Computed values

anti-ThCr2Si2-type BiGd2O2, ε_biax = -1% in the (001) plane by HSE06 → mean atomic volume 20.6 A^3/atom
MoGa2ScO6 [C2/c] by r²SCAN+U → C11 225 GPa, C12 135 GPa, C13 120 GPa, C22 249 GPa, C23 131 GPa, C33 296 GPa
VScLiCl6 [P-31c] by r²SCAN+U → energy above hull (E_hull) 13 meV/atom, density 2.63 g/cm³
BeCd2O3 [Cmc2_1], (310) facet, terminated by O over Cd by r2SCAN → surface energy 0.92 J m⁻²
Sr2GeO4 [Pna2_1], N atom occupying an O lattice site, 4a site (0.25, 0.51, 0.36), most favorable growth conditions for the defect by r²SCAN with HSE06 band edges → ΔHf (EF = E_VBM + Eg/2) 2.29 eV
CDO-type zeolite SiO2 [Cmcm] by r2SCAN → hole mass parallel to the c-axis 1.3 mₑ, hole effective mass along a 3.0 mₑ, hole effective mass along b 20 mₑ
ZnCa2N2 [I4/mmm], neutral Zn vacancy, under zinc-rich conditions by r2SCAN → E_f 2.91 eV
CaTi4P6O24 [R-3], (0001) facet, terminated by Ti over 3 O by r2SCAN → filled surface-state level above Ev 0.22 eV, mean in-plane tensile surface stress -1.5 N/m
SnMn4C2As [P-6m2] by HSE06 (remark: not the ground state; doubtful) → mean atomic volume 14.7 A^3/atom
ordered ZnTe0.25Se0.75 [I-42m], temperature: 300 by r²SCAN+rVV10 → κL,c(300 K) from DFT (r2SCAN) + phonon BTE 12.96 W/(m K)
MgCaF4 [C2/c], T = 300 K by r2SCAN → median phonon MFP for thermal transport 12 nm, median group speed of heat-conducting phonon modes 3.3 km s⁻¹, median lifetime of the phonons responsible for heat conduction 3.3 ps
Ga2ZrHf2 [P4/mbm] by r2SCAN → ρλ figure of merit along the worst transport axis 28.7 ×10⁻¹⁶ Ω m²